crystal & space group & theory & E$_{form}$ [eV per atom] \\
\hline
Mo$_{2}$GeB$_{2}$ & P4/mbm & r2SCAN & -0.08 \\
SrNiSn2Si & I4mm & r2SCAN+rVV10 & -0.44 \\
LiV$_{4}$Co$_{2}$B$_{12}$ & Immm & r2SCAN & -0.60 \\
SnSi4Ge3C2 & Imm2 & r2SCAN & 0.28 \\